Calculated properties

compound, space group, theory, result
Pb2Ti4O9F2, C2/m, r2SCAN meta-GGA, average Bader charge of Pb 1.54 e; average Bader charge of Ti 2.34 e; average Bader charge of O -1.20 e; average Bader charge of F -0.81 e
Ba3LiO9Tc2, No. 164, r2SCAN meta-GGA, average Bader charge of Li 0.92 e; average Bader charge of Ba 1.61 e; average Bader charge of Tc 2.36 e; average Bader charge of O -1.16 e
AsSi3Te4Y8, No. 166, r²SCAN+rVV10, average Bader charge of Y 1.74 e; average Bader charge of Si -2.13 e; average Bader charge of As -1.91 e; average Bader charge of Te -1.40 e
Sc8RuBi2, Immm, r2SCAN meta-GGA, average Bader charge of Sc 1.04 e; average Bader charge of Ru -3.87 e; average Bader charge of Bi -2.24 e